First-principles data

Within DFT (PBE), rhodium monogermanide in Pnma, No. 62 is found to have a unit cell volume (Z = 4) of 123.8 Å³.